{"formula": "ordered CdS0.5Se0.5", "sg": "P-4m2", "case": "-2.4% biaxial strain in the (001) plane", "xc": "revTPSS", "hole conductivity effective mass (directional harmonic mean) [m₀]": 0.233, "elastic strain energy [meV per atom]": 4.460, "average of the two in-plane principal stresses (tension taken as positive) [GPa]": -1.039}
{"formula": "LiBe2(BO3)F2", "sg": "P21", "xc": "HSE06 hybrid DFT", "computed E_gap [eV]": 7.98}
{"formula": "ZrSn6F16", "sg": "C2/c", "xc": "r2SCAN+rVV10", "static dielectric constant": 20.0}
{"formula": "MoGe", "sg": "P-6m2", "xc": "r2SCAN meta-GGA", "average volume per atom [A^3/atom]": 15.8}
{"formula": "RbTaOF4", "sg": "C2", "xc": "r2SCAN+rVV10", "magnetization M [μ_B/atom]": 0.00}
{"formula": "Ca2ScInSe5", "sg": "P-3m1", "xc": "r2SCAN meta-GGA", "magnetization M [μ_B/atom]": 0.00}
{"formula": "RbNaSiO3", "sg": "Cmce", "xc": "r2SCAN meta-GGA", "magnetization M [μ_B/atom]": 0.00}
{"formula": "CdCl2", "sg": "R-3m", "case": "two-dimensional (2D) nanosheet, 1 layer", "xc": "PBE+D3(BJ)", "cleaving energy [J m⁻²]": 0.19}